r²SCAN+D3 predicts that OsGe2 (C2/m) has an energy of formation of -0.1 eV/atom.

DFT-PBEsol predicts that TaGa2Al (I4/mmm) has a resistivity times mean free path, ρλ (mean over directions) of 39.81 10⁻¹⁶ Ω m², a resistivity times mean free path, ρλ (in the basal plane) of 52.50 10⁻¹⁶ Ω m², a resistivity times mean free path, ρλ (along c) of 26.84 10⁻¹⁶ Ω m², a Poisson's ratio (Hill average) of 0.217, a longitudinal speed of sound in a polycrystal of 5.335 km/s and a transverse speed of sound in a polycrystal of 3.206 km/s.

DFT-r2SCAN predicts that Co2ZnGe (Fm-3m) has an energy of formation of 0.0 eV/atom.

DFT-r2SCAN predicts that Pt2Cu3Au3 (Immm) has a unscreened plasma energy of free electrons of 6.26 eV, a least unscreened plasma energy over polarisations of 6.13 eV, a plasmonic quality −ε1/ε2 at 633 nm of 0.66, a sunlight absorbed by an opaque piece of 30 %, a daylight through a 10 nm film of 28 % and a width of hyperbolic range of 0.00 eV.

r²SCAN+rVV10 predicts that C24H10F10Hg (P-1) has an energy of formation of -0.4 eV/atom.

r²SCAN+rVV10 shifted to the HSE06 gap gives C12H8MnN2O4 (C2/c) an onset of direct absorption at 1 per μm of 3.43 eV, a calculated onset above band gap of 0.21 eV, an onset of direct absorption at 10 per μm of 5.51 eV, a direct absorption at 589 nm of 0.00 per μm and an efficiency of an ideal solar cell 0.5 μm thick by direct absorption of 1.6 %.

r²SCAN+rVV10 predicts that LiPbInBr4 (P2_1/m) has an energy of formation of -1.1 eV/atom.

DFT-r2SCAN gives 27R-SiC (R3m) (+1% uniaxial strain along [0001]) a lowest optical phonon at the zone centre (negative if imaginary) of 102.7 cm⁻¹, a mean electronic relative permittivity of 6.643, a long-wavelength refractive index (mean over directions) of 2.577 and a birefringence (extraordinary less ordinary index) of 0.061. When unstrained SiC (phase not stated) is measured, the electronic permittivity is 6.7 (approximate), the refractive index is 2.6 (at 1550 nm) and the size of the birefringence is 0.043 (visible).